Calculated properties

| compound | space group | method | remark | total spin moment [μB per formula unit] |
|---|---|---|---|---|
| Ba2EuBr6 | P42/mnm | PBE+U | another spin order may be lower | 7.00 |